Calculated properties

Calculations on FeCuRbBr5 (space group P1) with r2SCAN+U+rVV10 yield an avg. Bader vol. (Rb) of 28.2 Å3, an avg. Bader vol. (Cu) of 12.7 Å3, an avg. Bader vol. (Fe) of 14.2 Å3 and an avg. Bader vol. (Br) of 36.8 Å3.

Calculations on CeNa2Sb2S6 (space group C2/m) with r2SCAN+rVV10 yield an avg. Bader vol. (Na) of 9.4 Å3, an avg. Bader vol. (Ce) of 18.6 Å3, an avg. Bader vol. (Sb) of 19.9 Å3 and an avg. Bader vol. (S) of 32.1 Å3.

With r²SCAN, we obtain for MoTa2Si2 (space group P4/mbm) an avg. Bader vol. (Ta) of 14.3 Å3, an avg. Bader vol. (Mo) of 16.7 Å3 and an avg. Bader vol. (Si) of 15.3 Å3.

With r2SCAN+U, we obtain for VInCl2F (space group P4/mmm) an avg. Bader vol. (In) of 27.0 Å3, an avg. Bader vol. (V) of 11.1 Å3, an avg. Bader vol. (Cl) of 26.3 Å3 and an avg. Bader vol. (F) of 14.8 Å3.

With r²SCAN, we obtain for Pd3NiZrHf2As4 (space group Pm) an avg. Bader vol. (Hf) of 13.7 Å3, an avg. Bader vol. (Zr) of 14.0 Å3, an avg. Bader vol. (Ni) of 13.0 Å3, an avg. Bader vol. (Pd) of 18.1 Å3 and an avg. Bader vol. (As) of 21.0 Å3.

Calculations on CoRh2Ir2 (space group Immm) with r²SCAN yield an avg. Bader vol. (Co) of 9.6 Å3, an avg. Bader vol. (Rh) of 13.3 Å3 and an avg. Bader vol. (Ir) of 15.4 Å3.

With r2SCAN+rVV10, we obtain for C11H14N2O3 (space group P1) an avg. Bader vol. (C) of 9.5 Å3, an avg. Bader vol. (H) of 6.1 Å3, an avg. Bader vol. (O) of 14.7 Å3 and an avg. Bader vol. (N) of 13.2 Å3.

With r2SCAN+rVV10, we obtain for C19H7BF10O (space group P-1) an avg. Bader vol. (C) of 9.2 Å3, an avg. Bader vol. (H) of 6.4 Å3, an avg. Bader vol. (B) of 2.4 Å3, an avg. Bader vol. (O) of 13.6 Å3 and an avg. Bader vol. (F) of 15.0 Å3.